Simulation summary

Compound	Symmetry	Case	Theory	Remark	Result	lab value
CaNbSbO6	Cm	-	MACE-MPA-0 (machine-learned potential)	-	shear modulus (Hill average) 44.93 GPa; Young's modulus (Hill average) 114.0 GPa; highest zone-centre vibration of the computed cell 825.1 cm⁻¹; energy of mixing from CaNb2O6 and CaSb2O6 in the C2/m structure 18.62 meV/atom; Poisson's ratio (Hill average) 0.268; longitudinal speed of sound in a polycrystal 5.634 km/s	-
(010) mullite-type Al4Bi2O9 surface	-	outermost layer Bi (out of BiAl), subsurface 2 O, Al (out of BiAl), O, O, Al2O, O, O, BiAl, 2 O, 2 O, BiAl and O	r2SCAN	-	tensile surface stress averaged over directions 1.8 N/m	-
B2BiO6Sc	R-3, #148	Va_{Sc}, under the most favorable growth conditions for the defect	r²SCAN with HSE06 band edges	-	formation energy with Fermi level at valence band top (charge +1) 5.11 eV; formation energy with Fermi level at valence band top (charge -1) 6.74 eV; formation energy with Fermi level at valence band top (charge -3) 8.60 eV	-
AlLu2Ni2	Immm, #71	-	PBEsol+DMFT at 600 K with a fixed double counting	-	magnetic ions' share of the states at the poorer edge of the gap by DMFT, taken as 0 if there is no gap or a wide band sets it 0.00 %	-
Be3HgTe4	P-43m	-	PBEsol	-	birefringence (extraordinary less ordinary index) 0.000	-
Bi3ScSe6	P21/m, #11	-	HSE06 + spin-orbit coupling	-	undoped Seebeck coefficient (300 K) -300 μV/K; undoped Seebeck coefficient (600 K) -184 μV/K; undoped Seebeck coefficient (900 K) -136 μV/K	-
BiKSr	Pnma, #62	-	r²SCAN + spin-orbit coupling	-	r2SCAN gap with the coupling 0.98 eV	-
telluronevskite (Bi3Se2Te)	-	-	r²SCAN+rVV10	-	volume 31.7 Å³ per atom	-
HfO5SrV	C2/c, #15	-	HSE06	-	theoretical band gap 2.42 eV	-
B15Ir12Zr4	P-1, #2	-	r2SCAN	-	plasma frequency 1.73 eV; rms Fermi velocity 2.72 ×10⁵ m/s; resistivity times mean free path 49.6 ×10⁻¹⁶ Ω m²; lowest plasma frequency 1.06 eV; highest plasma frequency 2.39 eV; resistivity times mean free path along best axis 29.7 ×10⁻¹⁶ Ω m²	-
Ni4O5Zn	Immm, #71	-	r²SCAN+U	-	mean electron effective mass 0.31 electron masses	-
Na6O6Po	R-3, #148	-	r2SCAN	-	theoretical least direct gap 1.88 eV; theoretical band gap with spin-orbit coupling 1.77 eV	-
RbCmSe2	R-3m, #166	-	r²SCAN+rVV10	-	net moment 0.00 μB per formula unit	-
Ag8SeS2	C2/m	-	r2SCAN	-	interband ε2 (0.5 eV) 6.9; interband ε2 (0.75 eV) 10; interband ε2 (1 eV) 15; interband ε2 (1.25 eV) 13; interband ε2 (1.5 eV) 13; interband ε2 (2 eV) 12	-
HfTi2Cr3Ge3	Amm2	double counting: fixed, bands: pbesol, kelvin: 600	PBEsol+DMFT at 600 K with a fixed double counting	-	magnetic ions' share of the states at the poorer edge of the gap by DMFT, taken as 0 if there is no gap or a wide band sets it 0.00 %	-
I-42d ZnSnAs2(110) on P-4m2 InGaP2(112) [zincblende (110)], fit 3	-	-	r²SCAN+rVV10	-	work of separation 1.69 J/m²; shortest distance across 2.33 Å; interface dipole -0.03 eV	-
Sb/AlAs(001) Schottky junction	-	-	r2SCAN	-	interface energy 0.74 J/m²	-
TaTe3V	C2/m, #12	-	HSE06	-	theoretical least direct gap 0.14 eV	-
Ag2Br7Rb2Tl	I4/mmm, #139	-	r²SCAN+rVV10	-	colour CIELAB (L*) 27; colour CIELAB (a*) 33; colour CIELAB (b*) 6; colour CIELAB (C*) 33	-
PbSe2Sn3Te2	Fmm2, #42	-	HISS	-	volume 31.1 Å³ per atom	-
Al2Ba3Sn2	Immm, #71	-	r2SCAN	-	mean phonon frequency (Ba) 74 cm-1; mean phonon frequency (Al) 214 cm-1; mean phonon frequency (Sn) 93 cm-1	-
Ni3Se4Sn	C2, #5	-	r2SCAN	-	electrons per atom (filled shells, Ni 3d) 8.8; band centre from the Fermi level (filled shells, Ni 3d) -1.96 eV; electrons per atom (filled shells, Sn 5s) 1.5; band centre from the Fermi level (filled shells, Sn 5s) -7.85 eV; electrons per atom (filled shells, Sn 5p) 2.0; electrons per atom (filled shells, Se 4p) 4.6	-
barium tetragermanate-type BaO9Si4	P321, #150	electrons as charge carriers	HSE06 + spin-orbit coupling	-	Seebeck coefficient at 900 K (doping 1e+18 per cm³) -602 μV/K; Seebeck coefficient at 900 K (doping 1e+19 per cm³) -405 μV/K; Seebeck coefficient at 900 K (doping 1e+20 per cm³) -219 μV/K; Seebeck coefficient at 900 K (doping 1e+21 per cm³) -93 μV/K	-
MgVZn6	P4/mmm, #123	-	r²SCAN + spin-orbit coupling	-	magnetic anisotropy constant 0.038 MJ/m³; magnetic anisotropy energy 0.028 meV per magnetic atom	-
CdO8S2Sr	P-3m1, #164	-	r²SCAN+rVV10	-	formation energy -2.00 eV per atom	-
orthorhombic Bi2TeO6(010)/defect chalcopyrite ZnAl2Se4(100) interface	-	-	r²SCAN+rVV10	-	work of separation 1.80 J/m²; shortest distance across 1.78 Å; interface dipole -0.00346 eV	-
Ag2CrS4Ti	P2/m, #10	-	MACE-MPA-0 (machine-learned potential)	-	lowest optical phonon at the zone centre (negative if imaginary) -56.02 cm⁻¹	-
rhombohedral AlF3(10-14)/face-centered cubic Rh(111) interface	-	-	r²SCAN+rVV10	this method missed its lab check	static permittivity of the film along the normal 5.00	-
FeO6PdSb	P-31c, #163	-	r²SCAN+U	-	theoretical band gap 1.52 eV	-
Sc6WO12	R-3	-	r2SCAN	-	density 4.98 g/cm³; energy above competing phases -10 meV/atom; cohesive energy 7.05 eV/atom	-
AlCd2LiSe4	I-4, #82	Ga_{Al}, substituted fraction x = 1/5	r2SCAN	-	lattice constant a 5.895 Å; lattice constant c 11.85 Å; mean distance from the doped site to its 4 nearest neighbours 2.419 Å; change in volume per atom 0.106 %	-
Ba3V2O8	R-3m	-	r²SCAN+D4	-	theoretical band gap 4.20 eV	optical gap = 4.0 eV (rhombohedral, fundamental absorption boundary, optical absorption)